Q: What does r²SCAN+U give for MgCoF4 [I41md]?
A: The total magnetic moment is 0.00 μB per formula unit.

Q: What does r²SCAN+U+rVV10 give for FeTiSbO₆ [P4₂nm]?
A: The magnetic moment is 0.00 μB/formula unit.

Task: estimate the r²SCAN+U+rVV10 result for MgMn₅Cl₁₂ [C2/m].
Answer: total spin moment per formula unit 5.00 μB

Q: What does r2SCAN give for Y₄PdC₂ [Cmcm]?
A: The net magnetic moment is 1.71 μB per formula unit.

Q: What does r2SCAN give for Heusler TiMnCo2 [Fm-3m]?
A: The total magnetic moment per formula unit is 5.01 μB.

Q: What does r2SCAN give for Cu5In2Al3O10 [C2/m]?
A: The magnetic moment is 0.00 μB/formula unit.

Task: estimate the r2SCAN result for TcSi₂ [I4/mmm].
Answer: total spin moment per formula unit 0.00 μB

Task: estimate the r²SCAN+rVV10 result for Sr6Ge2ON [Fm-3m].
Answer: total magnetic moment per formula unit 0.00 μB

Q: What does r2SCAN give for Ni₄Au [Immm] (remark: another spin order may be lower)?
A: The net moment per formula unit is 2.80 μB.

Task: estimate the r2SCAN result for Fe₃Ni₈ [C2/m].
Answer: total spin moment 14.47 μB/formula unit

Task: estimate the r2SCAN result for Li₇O₂ [P3̄m1] (remark: the magnetic order is undecided).
Answer: total spin moment per formula unit 0.34 μB

Task: estimate the r²SCAN+U result for KFe₃(HPO₄)₂(H₂PO₄)F₂ [C2/c].
Answer: total spin moment 0.00 μB per formula unit

Task: estimate the r2SCAN result for Pt3HfO8 [P2/m].
Answer: magnetic moment 0.00 μB/formula unit

Task: estimate the r2SCAN result for Hf₅TiN₅ [C2/m].
Answer: total magnetic moment 0.00 μB per formula unit

Task: estimate the r2SCAN result for Zr₃NbO [Pm3̄m].
Answer: magnetic moment per formula unit 0.00 μB

Task: estimate the r2SCAN result for NdTmO₂Te [I4mm] (remark: 4f moments left out).
Answer: total magnetic moment 0.00 μB per formula unit

Task: estimate the HSEsol result for ZrS₄ [P4/nbm].
Answer: net moment per formula unit 0.00 μB

Q: What does r²SCAN+rVV10 give for Fe₂PdS₄ [Imma]?
A: The total spin moment is 0.81 μB/formula unit.

Q: What does r2SCAN give for Th4U3Tc3 [P63mc] (remark: the magnetic order is undecided)?
A: The magnetic moment is 0.00 μB per formula unit.

Q: What does PBEsol give for FeAl₂B₂ [P4/mbm]?
A: The net moment per formula unit is 0.00 μB.

Q: What does PBE give for Co₂FeGa [Fm3̄m]?
A: The net magnetic moment is 5.03 μB/formula unit.

Task: estimate the r2SCAN result for Ti6PdZn [Pm-3].
Answer: magnetic moment per formula unit 0.00 μB

Task: estimate the RPBE result for FeSi-type chromium monosilicide.
Answer: magnetic moment 0.65 μB per formula unit

Q: What does SCAN+rVV10 give for Mn₂IrCo₂PdAl₂ [Imma] (remark: another spin order may be lower)?
A: The total spin moment per formula unit is 9.45 μB.